Simulation summary

[r²SCAN] Ba₂ZnO₃ (space group C2/c) (remark: has imaginary modes): largest imaginary phonon frequency = -11 cm^-1, maximum phonon frequency = 615 cm^-1, frequency of the uppermost LO branch as q → 0 = 615 cm^-1
[r²SCAN] In3AlF6 (space group Fm-3m) (remark: has imaginary modes): largest imaginary phonon frequency = -89 cm^-1, maximum phonon frequency = 611 cm^-1, frequency of the uppermost LO branch as q → 0 = 611 cm^-1
[r²SCAN] CaSe₂O₅ (calcium diselenite) (space group C2/c) (remark: has imaginary modes): largest imaginary phonon frequency = -60 cm^-1, maximum phonon frequency = 931 cm^-1, frequency of the uppermost LO branch as q → 0 = 931 cm^-1
[r2SCAN+rVV10] Sb₂Te₂O₇ (space group C2/m) (remark: has imaginary modes): largest imaginary phonon frequency = -63 cm^-1, maximum phonon frequency = 784 cm^-1, frequency of the uppermost LO branch as q → 0 = 784 cm^-1
[r2SCAN+U] NiVO4 (space group Cm) (remark: has imaginary modes): largest imaginary phonon frequency = -37 cm^-1, maximum phonon frequency = 842 cm^-1, frequency of the uppermost LO branch as q → 0 = 841 cm^-1
[r2SCAN+rVV10] SrYCuTeS2 (space group Cmcm) (remark: has imaginary modes): largest imaginary phonon frequency = -23 cm^-1, maximum phonon frequency = 303 cm^-1, frequency of the uppermost LO branch as q → 0 = 303 cm^-1
[r²SCAN] SrAl₂O₄ (strontium aluminate) (space group P6₁22) (remark: has imaginary modes): largest imaginary phonon frequency = -59 cm^-1, maximum phonon frequency = 941 cm^-1, frequency of the uppermost LO branch as q → 0 = 941 cm^-1
[r²SCAN] Ca2ScInO5 (space group Cmc21) (remark: has imaginary modes): largest imaginary phonon frequency = -63 cm^-1, maximum phonon frequency = 728 cm^-1, frequency of the uppermost LO branch as q → 0 = 728 cm^-1